DFT results

## rhombohedral Ag<sub>2</sub>TeCl<sub>6</sub> (space group R-3)
r²SCAN+rVV10 results
depth of the monolayer conduction band minimum below the vacuum level: 4.32 eV
layer height h from lowest to highest nucleus: 2.93 Å
strain ε of the layer when freed from the bulk: 0.3 %
centre-to-centre layer separation in the crystal: 5.69 Å
minimum interlayer atom–atom distance: 3.55 Å

## triclinic NaAg<sub>2</sub>IrBr<sub>8</sub> (space group P-1)
r²SCAN+rVV10 results
depth of the monolayer conduction band minimum below the vacuum level: 6.35 eV
layer height h from lowest to highest nucleus: 3.29 Å
centre-to-centre layer separation in the crystal: 5.91 Å
minimum interlayer atom–atom distance: 3.52 Å

## USe₂Cl₂ (space group C2/m)
r²SCAN+rVV10 results
depth of the monolayer conduction band minimum below the vacuum level: 4.84 eV
layer height h from lowest to highest nucleus: 4.39 Å
centre-to-centre layer separation in the crystal: 6.31 Å
minimum interlayer atom–atom distance: 3.34 Å

## monoclinic PdPtTe<sub>4</sub> (space group P2/m)
r²SCAN+rVV10 results
depth of the monolayer conduction band minimum below the vacuum level: 4.56 eV
layer height h from lowest to highest nucleus: 2.81 Å
centre-to-centre layer separation in the crystal: 5.22 Å
minimum interlayer atom–atom distance: 3.31 Å